Simulation summary

At the DFT (PBEsol) level, ZrC (R3m, rhombohedral) shows a unit cell volume (hexagonal axes, 42 atoms) of 670.5 Å³ and a volume per atom of 15.96 Å³.
According to PBEsol, at 300 K with vibrations, on the crystal relaxed again in that, NbFeSb (F-43m) has a unit cell volume of 205.7 Å³, a number of formula units Z of 4 and a volume per atom of 17.14 Å³.
According to r2SCANh, CsLiTeO₃ (R3m, rhombohedral) has a unit cell volume (hexagonal axes, 18 atoms) of 362.0 Å³ and a volume per atom of 20.11 Å³.
At the PET-OMat-S (machine-learned potential) level, TiMoN₂ (P-6m2, hexagonal) shows a unit cell volume of 39.12 Å³ and a number of formula units Z of 1.
At the r2SCAN+SOC level, Ti₄ZrSiN₂ (P-6m2, hexagonal) shows a unit cell volume of 109.1 Å³, a number of atoms in the cell of 8 and a volume per atom of 13.63 Å³.
At the DFT (PBEsol) level, ZnAlBO₄ (I-4, tetragonal) shows a unit cell volume (Z = 2) of 141.6 Å³.
According to DFT (r2SCAN), Na₄Ag₃AuTe₂Se₂ (Fmm2, orthorhombic) has a unit cell volume of 1132 Å³, a number of formula units Z of 4 and a volume per atom of 23.59 Å³.
According to r2SCAN+rVV10, Na₂HgCl₄ (Fd-3m, cubic) has a unit cell volume (56 atoms) of 1412 Å³.
At the hybrid DFT (HSE06) level, Ti₂MoC₂Si (P-6m2, hexagonal) shows a unit cell volume of 140.1 Å³, a number of atoms in the cell of 12 and a volume per atom of 11.68 Å³.
According to DFT (PBEsol), Li₂CaSi (Fm-3m, cubic) has a unit cell volume (16 atoms) of 274.6 Å³ and a volume per atom of 17.16 Å³.
According to r2SCAN+rVV10, Cr3SbSe6 (R-3) has a unit cell volume (hexagonal axes, Z = 3) of 694.8 Å³ and a volume per atom of 23.16 Å³.
According to DFT (r2SCAN), In3Te2S (P-3m1) has a unit cell volume of 166.0 Å³, a number of formula units Z of 1 and a volume per atom of 27.67 Å³.
At the rVV10 level, GaO (Imm2, orthorhombic) shows a unit cell volume of 128.2 Å³, a number of atoms in the cell of 8 and a volume per atom of 16.02 Å³.
At the DFT-LDA level, Sc₂CuAg (Fm-3m, cubic) shows a unit cell volume of 278.6 Å³, a number of atoms in the cell of 16 and a volume per atom of 17.41 Å³.
According to DFT (r2SCAN), Ba5Mg (C2/m) has a unit cell volume (Z = 2) of 694.7 Å³.
At the r2SCAN+rVV10 level, BaSn₂F₆ (Immm, orthorhombic) shows a unit cell volume (Z = 2) of 311.9 Å³.
At the DFT (r2SCAN) level, YOsAl₂ (Cmcm, orthorhombic) shows a unit cell volume of 307.5 Å³ and a number of atoms in the cell of 16.
According to hybrid DFT (HSE06), B₂AsN (P-4m2, tetragonal) has a unit cell volume of 37.66 Å³ and a number of atoms in the cell of 4.
At the PET-OMat-S (machine-learned potential) level, Si₂CSn (Fmm2, orthorhombic) shows a unit cell volume of 303.3 Å³ and a number of formula units Z of 4.
According to PET-OMat-S (machine-learned potential), TaNbAu₆Zn₄ (P4/mmm, tetragonal) has a unit cell volume of 401.1 Å³ and a number of atoms in the cell of 24.
According to PET-OMAD-S (machine-learned potential), Cd2STe (Pmn21) has a unit cell volume of 232.4 Å³ and a number of formula units Z of 2.
At the SCAN level, TiGe (F-43m) shows a unit cell volume of 196.4 Å³ and a number of formula units Z of 4.
At the vdW-DF-cx level, LaYTa₂O₈ (C2, monoclinic) shows a unit cell volume (24 atoms) of 310.6 Å³.
According to DFT (r2SCAN), Os2BC3 (Fmm2) has a unit cell volume of 475.1 Å³ and a number of formula units Z of 8.